When orthorhombic Sr8Bi3SbO2 [Amm2, No. 38] is calculated with PBEsol, the unit-cell volume (Z = 2) is 860.0 Å³.

We ran r²SCAN on triclinic LuMoO4Cl [P-1, No. 2] and found that its unit-cell volume (14 atoms) is 234.1 Å³.

When monoclinic NaLi3PtO4 [Cm, No. 8] is calculated with PBEsol, the unit-cell volume (18 atoms) is 203.9 Å³ and the volume per atom is 11.33 Å³.

We ran PET-OMAD-S (machine-learned potential) on orthorhombic Sn3PtO8 [Immm, No. 71] and found that its unit-cell volume is 283.6 Å³ and its number of formula units Z is 2.

When hexagonal Ba4Al5Ge3 [P-6m2, No. 187] is calculated with r²SCAN, the unit-cell volume (12 atoms) is 351.7 Å³.

We ran PBEsol on monoclinic RuNiGeSi [P21, No. 4] and found that its unit-cell volume (Z = 2) is 101.1 Å³ and its volume per atom is 12.63 Å³.

When BaWO4 [P21/m] is calculated with PBEsol, the unit-cell volume is 173.8 Å³ and the number of formula units Z is 2.

When rhombohedral Nd2BeTiO6 [R-3, No. 148] is calculated with r²SCAN, the unit-cell volume (hexagonal axes) is 321.6 Å³ and the number of formula units Z is 3.

We ran r²SCAN on orthorhombic Mg8Zn2In [Immm, No. 71] and found that its unit-cell volume is 458.7 Å³ and its number of atoms in the cell is 22.

We ran r²SCAN on hexagonal palladium silicide and found that its unit-cell volume (9 atoms) is 127.0 Å³.

We ran GFN1-xTB (tight binding) on monoclinic Al4PAs2Sb [Cm, No. 8] and found that its unit-cell volume is 356.9 Å³, its number of atoms in the cell is 16 and its volume per atom is 22.31 Å³.

We ran HSE06+D3 on orthorhombic CH4N2O [Pnma, No. 62] and found that its unit-cell volume (Z = 4) is 261.1 Å³.

When orthorhombic MnFeB2 [Imm2, No. 44] is calculated with OFR2, the unit-cell volume is 66.70 Å³ and the number of formula units Z is 2.

We ran Stillinger-Weber (force field) on tetragonal HgZnSTe [P-4m2, No. 115] and found that its unit-cell volume is 211.2 Å³ and its number of atoms in the cell is 8.

When CdMnTe2 [P4/mmm] is calculated with PBEsol (remark: not the ground state), the unit-cell volume is 101.1 Å³ and the number of formula units Z is 1.

We ran PET-OMat-S (machine-learned potential) on trigonal In6N5As [P31m, No. 157] and found that its unit-cell volume is 214.1 Å³ and its number of atoms in the cell is 12.

When tetragonal BaCuF4 [I4/mcm, No. 140] is calculated with r²SCAN, the unit-cell volume is 392.4 Å³ and the number of formula units Z is 4.

When AgCu2Al [I-4m2] is calculated with LDA, the unit-cell volume (8 atoms) is 104.1 Å³ and the volume per atom is 13.02 Å³.

When orthorhombic Sr3GeBr2 [Immm, No. 71] is calculated with HSE06, the unit-cell volume (12 atoms) is 415.4 Å³.

We ran r2SCAN+rVV10 on cubic Ba(BrO3)2 (barium bromate) [Pa-3, No. 205] and found that its unit-cell volume is 633.2 Å³ and its number of formula units Z is 4.

We ran r²SCAN on orthorhombic Ge3SiC2 [Imm2, No. 44] and found that its unit-cell volume is 186.5 Å³, its number of formula units Z is 2 and its volume per atom is 15.54 Å³.

When alpha-MnS [Fm-3m] is calculated with r²SCAN (remark: not the ground state), the unit-cell volume (Z = 4) is 142.2 Å³ and the volume per atom is 17.78 Å³.

We ran GFN1-xTB (tight binding) on rhombohedral InAl4P5 [R3m, No. 160] and found that its unit-cell volume (hexagonal axes) is 674.3 Å³ and its number of formula units Z is 3.

We ran HSE06 on cubic Hf2Ir6B [Fm-3m, No. 225] and found that its unit-cell volume is 516.1 Å³, its number of atoms in the cell is 36 and its volume per atom is 14.33 Å³.